DFT results

r²SCAN gives Ba2 O6 Pd1 Sc1 in Fm-3m a Curie temperature of 166 K, a mean field temperature of 204 K, a Curie Weiss temperature of 204 K and a magnon bandwidth of 136 meV.
r²SCAN predicts that Ag1 O5 P1 Zr1 in C2/c has a volume of 13.3 Å³ per atom.
r²SCAN+rVV10 predicts that tetragonal MgGeP2(001) covered by tetragonal ZnGeAs2(100) has a shortest distance across of 2.32 Å.
r²SCAN with HSE06 band edges gives a F-on-Te substitution in Nb3 Sb2 Te5 in I-43m (position 12d, fractional coordinates 0.25, 0.5, 0, growth limit with the lowest E_form for this defect) (remark: further charges may be stable) a formation energy with Fermi level in mid gap of 2.19 eV.
r²SCAN predicts that Sr1 Tl2 in P63/mmc has an energy of formation of -0.45 eV per atom.
r²SCAN gives Ge2 Hf1 O6 in C2/c (remark: without LO-TO splitting) a top optical phonon of 979 cm⁻¹.
r²SCAN+rVV10 gives Cl5 Pu1 Rb2 in Pnma a bulk modulus of 22 GPa.
r²SCAN+U predicts that O7 Sr1 V2 Zn1 in P21/c has a calculated band gap of 3.53 eV.
r²SCAN+rVV10 gives hafnium pentatelluride (HfTe5) in Cm an electrons per atom (filled shells, Hf 5d) of 3.0, an electrons per atom (filled shells, Te 5s) of 1.9, a band centre from the valence band top (filled shells, Te 5s) of -11.28 eV, an electrons per atom (filled shells, Te 5p) of 4.1 and a band centre from the valence band top (filled shells, Te 5p) of -2.96 eV.
r²SCAN+rVV10 with HSE06 band edges gives a Li-on-Mg substitution in Ga2 Mg2 S4 Se1 in P-3m1 (under the most favorable growth conditions for the defect) a formation energy with Fermi level at valence band top (charge 0) of 1.02 eV and a formation energy with Fermi level at valence band top (charge -1) of 1.18 eV.
r²SCAN gives Ag2 Ba1 In2 in C2/c an electrons per atom (filled shells, In 5p) of 2.5 and a band centre from the Fermi level (filled shells, In 5p) of -2.19 eV.
r²SCAN+rVV10 gives Pd2 Te3 in R-3m a states at the Fermi level per eV per atom of its element (Pd 4d) of 0.33, a states at the Fermi level per eV per atom of its element (Te 5s) of 0.032 and a states at the Fermi level per eV per atom of its element (Te 5p) of 0.55.